DFT results

- C7H8CdN4O5S (P21, #4): r2SCAN+rVV10 field gradient Vzz (Cd) -7.17 ×10²¹ V/m², field gradient's asymmetry (Cd) 0.36, field gradient Vzz (S) -2.11 ×10²¹ V/m², field gradient's asymmetry (S) 0.49, quadrupole coupling size (S) 3.54 MHz, highest NQR line (S) 1.84 MHz
- BaNiSi2 (R-3m, #166): r2SCAN field gradient Vzz (Ba) -7.44 ×10²¹ V/m², field gradient's asymmetry (Ba) 0.00, quadrupole coupling size (Ba) 42.5 MHz, highest NQR line (Ba) 21.2 MHz, field gradient Vzz (Ni) -1.10 ×10²¹ V/m², field gradient's asymmetry (Ni) 0.00
- La2Pd2Cu (C2/m, #12): r2SCAN field gradient Vzz (Cu) 6.15 ×10²¹ V/m², field gradient's asymmetry (Cu) 0.10, quadrupole coupling size (Cu) 32.7 MHz, highest NQR line (Cu) 16.4 MHz
- Y3Co6Al2 (Im-3m, #229): r2SCAN field gradient Vzz (Y) 6.15 ×10²¹ V/m², field gradient's asymmetry (Y) 0.00, field gradient Vzz (Co) -1.71 ×10²¹ V/m², field gradient's asymmetry (Co) 0.21, quadrupole coupling size (Co) 17.4 MHz, highest NQR line (Co) 3.71 MHz
- Cs2LiIrBr6 (P-3m1, #164): r2SCAN+rVV10 field gradient Vzz (Cs) 4.58 ×10²¹ V/m², field gradient's asymmetry (Cs) 0.00, quadrupole coupling size (Cs) 0.380 MHz, highest NQR line (Cs) 0.081 MHz, field gradient Vzz (Li) 0.014 ×10²¹ V/m², field gradient's asymmetry (Li) 0.00
- LiTl2YCl6 (P21/c): r2SCAN+rVV10 field gradient Vzz (Y) 0.34 ×10²¹ V/m², field gradient's asymmetry (Y) 0.68
- CaYCuAs2 (P63mc, #186): r2SCAN field gradient Vzz (Cu) 6.71 ×10²¹ V/m², field gradient's asymmetry (Cu) 0.00, quadrupole coupling size (Cu) 35.7 MHz, highest NQR line (Cu) 17.8 MHz
- C24H34N2O12 (P-1): r2SCAN+rVV10 field gradient Vzz (N) 2.37 ×10²¹ V/m², field gradient's asymmetry (N) 0.63, quadrupole coupling size (N) 1.17 MHz, highest NQR line (N) 1.06 MHz